{"compound": "Bi3GaCa3", "space_group": "Pnma", "method": "r2SCAN+rVV10", "energy above hull [meV/atom]": 7, "cohesive energy [eV/atom]": 3.30, "states at Fermi level [per eV per atom]": 0.04, "unenhanced Sommerfeld coefficient [mJ/(mol K²)]": 0.70, "density [g/cm³]": 6.31, "formation energy with spin-orbit coupling [eV/atom]": -0.810}
{"compound": "Al2Ti6O", "space_group": "Fm-3m", "method": "r2SCAN meta-GGA", "energy above hull [meV/atom]": 17, "cohesive energy [eV/atom]": 5.14, "states at Fermi level [per eV per atom]": 0.12, "unenhanced Sommerfeld coefficient [mJ/(mol K²)]": 2.61, "density [g/cm³]": 4.40}
{"compound": "TlPdTe", "space_group": "C2/m", "method": "r2SCAN+rVV10", "energy above hull [meV/atom]": 30, "cohesive energy [eV/atom]": 3.43, "states at Fermi level [per eV per atom]": 0.27, "unenhanced Sommerfeld coefficient [mJ/(mol K²)]": 1.92, "density [g/cm³]": 9.07, "formation energy with spin-orbit coupling [eV/atom]": -0.306}
{"compound": "In5Rh2Mg4", "space_group": "P2/m", "method": "r2SCAN meta-GGA", "energy above hull [meV/atom]": 71, "cohesive energy [eV/atom]": 2.98, "states at Fermi level [per eV per atom]": 0.40, "unenhanced Sommerfeld coefficient [mJ/(mol K²)]": 10.3, "density [g/cm³]": 6.40}
{"compound": "Pu2KF6", "space_group": "I4/mmm", "method": "r2SCAN+U", "energy above hull [meV/atom]": 22, "states at Fermi level [per eV per atom]": 0.69, "unenhanced Sommerfeld coefficient [mJ/(mol K²)]": 14.67, "density [g/cm³]": 7.01, "states at Fermi level with spin-orbit coupling [per eV per atom]": 0.81}
{"compound": "Zn4CuPt3La2", "space_group": "P-4m2", "method": "r2SCAN meta-GGA", "energy above hull [meV/atom]": 52, "cohesive energy [eV/atom]": 4.21, "states at Fermi level [per eV per atom]": 0.49, "unenhanced Sommerfeld coefficient [mJ/(mol K²)]": 11.6, "density [g/cm³]": 10.38, "formation energy with spin-orbit coupling [eV/atom]": -0.718}
{"compound": "AlMgY3", "space_group": "Cmcm", "method": "r2SCAN meta-GGA", "energy above hull [meV/atom]": 13, "cohesive energy [eV/atom]": 3.77, "states at Fermi level [per eV per atom]": 0.58, "unenhanced Sommerfeld coefficient [mJ/(mol K²)]": 6.90, "density [g/cm³]": 3.92}
{"compound": "CeIrSb", "space_group": "Pnma", "method": "r2SCAN meta-GGA", "energy above hull [meV/atom]": 0.0, "cohesive energy [eV/atom]": 5.54, "states at Fermi level [per eV per atom]": 1.06, "unenhanced Sommerfeld coefficient [mJ/(mol K²)]": 7.47, "density [g/cm³]": 11.22, "formation energy with spin-orbit coupling [eV/atom]": -0.983}
{"compound": "In4ZnAg3Sr2", "space_group": "P-4m2", "method": "r2SCAN meta-GGA", "energy above hull [meV/atom]": 47, "cohesive energy [eV/atom]": 2.67, "states at Fermi level [per eV per atom]": 0.45, "unenhanced Sommerfeld coefficient [mJ/(mol K²)]": 10.6, "density [g/cm³]": 6.77}
{"compound": "AlNbPt2", "space_group": "P63/mmc", "method": "r2SCAN meta-GGA", "energy above hull [meV/atom]": 53, "cohesive energy [eV/atom]": 6.20, "states at Fermi level [per eV per atom]": 0.53, "unenhanced Sommerfeld coefficient [mJ/(mol K²)]": 5.00, "density [g/cm³]": 13, "formation energy with spin-orbit coupling [eV/atom]": -0.851}
{"compound": "Y3Sc3IrTe2", "space_group": "P-62m", "method": "r2SCAN meta-GGA", "energy above hull [meV/atom]": 8, "cohesive energy [eV/atom]": 5.01, "states at Fermi level [per eV per atom]": 0.76, "unenhanced Sommerfeld coefficient [mJ/(mol K²)]": 16.20, "density [g/cm³]": 6.37, "formation energy with spin-orbit coupling [eV/atom]": -0.994}
{"compound": "Ga2Zn2Sr", "space_group": "I4/mmm", "method": "r2SCAN meta-GGA", "energy above hull [meV/atom]": 0.0, "cohesive energy [eV/atom]": 2.50, "states at Fermi level [per eV per atom]": 0.31, "unenhanced Sommerfeld coefficient [mJ/(mol K²)]": 3.60, "density [g/cm³]": 5.91}